1. Ti₂OSe₂ (Pnma, no. 62): r²SCAN+rVV10 total magnetic moment 0.42 μB/formula unit
2. VPt12Ga3 (P4/mmm): r²SCAN total magnetic moment 0.00 μB/formula unit
3. ZnO (Pm-3n): GGA-PBEsol total magnetic moment 0.00 μB/formula unit
4. AgCu3F7 (P-1): r²SCAN total magnetic moment 0.00 μB/formula unit
5. Ba₂CuCr₂F₁₄ (C2/c, no. 15): r²SCAN+U total magnetic moment 3.00 μB/formula unit
6. RbNpVCl₆ (P3̄1c, no. 163): r²SCAN+U+rVV10 total magnetic moment 0.00 μB/formula unit
7. Sc₅Co₄Sn (P4/mmm, no. 123): DFT-LDA total magnetic moment 0.00 μB/formula unit
8. Zr₃VO₈ (Pm3̄m, no. 221): PBE+U (remark: another spin order may be lower) total magnetic moment 1.03 μB/formula unit
9. PtAlF7 (P21/c): r²SCAN+rVV10 total magnetic moment 0.00 μB/formula unit
10. Ba₂GeP₂ (P2₁/c, no. 14): r²SCAN+rVV10 total magnetic moment 0.00 μB/formula unit
11. LiMnCrCl6 (P312): r²SCAN total magnetic moment 0.00 μB/formula unit
12. yellow HgI₂ (Cmc2₁, no. 36): vdW-DF3-opt2 total magnetic moment 0.00 μB/formula unit
13. RbKCdSiS₄ (I4̄, no. 82): r²SCAN total magnetic moment 0.00 μB/formula unit
14. WS₄ (C2/c, no. 15): r²SCAN+rVV10 total magnetic moment 0.00 μB/formula unit
15. Rh₅AuC₄ (P3, no. 143): r²SCAN (remark: the magnetic order is undecided) total magnetic moment 0.44 μB/formula unit
16. Ti₅O(AsO₄)₆ (P3̄1c, no. 163): HSE total magnetic moment 0.00 μB/formula unit
17. La₃TaO₄N₂ (Pc, no. 7): r²SCAN total magnetic moment 0.00 μB/formula unit
18. VFeCoIr (Pmmm): r²SCAN total magnetic moment 2.74 μB/formula unit
19. EuZn (Pnma, no. 62): HSE12s (remark: another spin order may be lower) total magnetic moment 7.52 μB/formula unit
20. AlHS (P3m1, no. 156): HSE06+D3 total magnetic moment 0.00 μB/formula unit
21. brunogeierite (GeFe₂O₄): r²SCAN (remark: other calculations of this phase find no net moment) total magnetic moment 8.00 μB/formula unit
22. Gd₂Ti₂O₇ pyrochlore: r²SCAN total magnetic moment 0.00 μB/formula unit
23. OsInGa₂ (P4₂/mnm, no. 136): r²SCAN+rVV10 total magnetic moment 0.00 μB/formula unit
24. CsScSe₂ (R3̄m, no. 166): r²SCAN+rVV10 total magnetic moment 0.00 μB/formula unit
25. Cu2BeGeSe4 (I-42m): r²SCAN+rVV10 total magnetic moment 0.00 μB/formula unit
26. Ti3Nb2WAl2 (R3m): r²SCAN total magnetic moment 0.00 μB/formula unit
27. RbSbCl₂F₂ (P2/c, no. 13): r²SCAN+rVV10 total magnetic moment 0.00 μB/formula unit
28. Li₂MgAl (F4̄3m, no. 216): HSE total magnetic moment 0.00 μB/formula unit
29. CdHfF6 (Fm-3m): r²SCAN total magnetic moment 0.00 μB/formula unit
30. Ag2ZnMnO4 (P2/c): r²SCAN+U total magnetic moment 0.00 μB/formula unit
31. VCrPt₆ (P4/mmm, no. 123): SCAN+rVV10 total magnetic moment 4.63 μB/formula unit
32. ScV₇O₁₉ (R3̄, no. 148): r²SCAN total magnetic moment 0.00 μB/formula unit